Pb₂SrF₆ [P6̄2m]; DFT-HSE06; conventional cell volume (9 atoms) 138.4 Å³
YLuSn [P4/nmm]; PET-OMAD-S (machine-learned potential); unit cell volume 161.5 Å³; number of formula units Z 2
AuCuTe [Cmcm]; MACE-MPA-0 (machine-learned potential); unit cell volume (12 atoms) 280.1 Å³; volume per atom 23.34 Å³
Ru₂Pt₂GeSi₃ [Pm]; SevenNet-0 (machine-learned potential); conventional cell volume 118.6 Å³; number of atoms in the cell 8; volume per atom 14.83 Å³
rutile FeF₂ [P4₂/mnm]; r2SCAN+D3 (remark: D3 may have made this false); unit cell volume 71.40 Å³; number of formula units Z 2
V₂Ba₃O₇ [I4/mmm]; DFT-HSE06; cell volume 333.6 Å³; number of atoms in the cell 24; volume per atom 13.90 Å³
monazite-type EuPO₄; rev-vdW-DF2; unit-cell volume (Z = 4) 289.4 Å³
LiMnPO4 [Fdd2]; DFT-PBE (remark: not the ground state); unit-cell volume (Z = 8) 616.2 Å³; volume per atom 11.00 Å³
Cd₁₁Ba [I4₁/amd]; DFT-r2SCAN; volume of the unit cell (48 atoms) 1128 Å³
Ga₃Rh₃Fe₃Ti₂Hf [Imm2]; DFT-HSE06; cell volume V 322.5 Å³; number of formula units Z 2
AuCaAs [P6₃mc]; DFT-PBEsol; volume of the conventional unit cell (6 atoms) 129.8 Å³
Zn₃Mn₂Sb₄ [R3m]; r2SCAN+rVV10; unit cell volume (hexagonal axes) 1165 Å³; number of atoms in the cell 54; volume per atom 21.58 Å³